Formula; Space group; Case; Method; Result; experimental value
RaAgSF; P4/nmm; -1.5% uniaxial strain along [001]; TASK; theoretical minimum vertical band gap 2.526 eV; -
TlAlMo₂O₈; #164; cell parameters taken from CsAlMo₂O₈; hybrid DFT (HSE06); theoretical minimum vertical band gap 5.566 eV; -
KH₂N; #18; (010) face, slab thickness = 10.5 Å; HSE12s; theoretical minimum vertical band gap 3.077 eV; -
Sr₂NF; #166; -; GLLB-SC; theoretical minimum vertical band gap 4.063 eV; -
Cs2SeS2; Cmc21; -3% uniaxial strain along [001], other dimensions held; DFT-LDA; theoretical minimum vertical band gap 1.085 eV; -
InGa2AsSb2; Cm; (010) surface, 8.6 Å film; HSEsol; theoretical minimum vertical band gap 1.431 eV; -
RbAlO2; I-42d; -; HSE12s; theoretical minimum vertical band gap 5.915 eV; -
TiSi2-type RuAl₂; -; +1% isotropic strain within the (100) plane; HSEsol; "theoretical minimum vertical band gap 1.738 eV; E_strain 3.455 meV atom⁻¹; average of the two in-plane principal stresses (tension taken as positive) 4.245 GPa"; -
Sr₈SnPbO₁₂; #148; -; mBJ; theoretical minimum vertical band gap 3.689 eV; -
LuGaO₃; #194; -; DFT (r2SCAN); theoretical minimum vertical band gap 3.307 eV; -
zinc-blende AlP; #216; +3.6% uniaxial deformation along [111]; DFT (PBEsol); theoretical minimum vertical band gap 2.708 eV; unstrained AlP (zincblende, F-43m): smallest direct gap = 3.62 eV (300 K, excitonic gap, photoluminescence)
MgZn₃Se₄; #115; cell parameters taken from CdZn₃Se₄; DFT (r2SCAN); theoretical minimum vertical band gap 2.063 eV; -